Simulation summary

When Zr5Co4Zn (space group P4/mmm) is calculated with DFT (r2SCAN), the log moment slope with log volume is 1.42 and the hydrostatic bulk modulus is 128 GPa.
We ran DFT (r2SCAN) on Mo$_{2}$Si(101) surface (space group I4/mcm, tetragonal) (Mo termination above Si) and found that its surface energy is 2.46 J/m2.
When electrons as charge carriers in Bi$_{2}$Pt$_{3}$S$_{2}$ (space group I2$_{1}$3, cubic) is calculated with r²SCAN+SOC (remark: The undoped crystal's own electrons and holes change the coefficient by 10 μV/K or more up to 10²¹ per cm³ at 300 K, up to 10²¹ at 600 K and up to 10²¹ at 900 K, and the second set's often at heavier doping and lower temperature too. Those values hang on the overlap, and on giving electrons and holes the same relaxation time. r2SCAN can close a real gap), the highest power factor over relaxation time (300 K) is 1.5 ×10¹⁰ W/(m K² s), the highest power factor over relaxation time (600 K) is 2.6 ×10¹⁰ W/(m K² s) and the highest power factor over relaxation time (900 K) is 2.3 ×10¹⁰ W/(m K² s).
We ran DFT (r2SCAN) on Y6RuSn2 (space group P-62m) and found that its sizes of spin moments (with spin-orbit coupling, Ru) is 0.16 μB and its net spin moment (with spin-orbit coupling) is 0.97 μB per formula unit.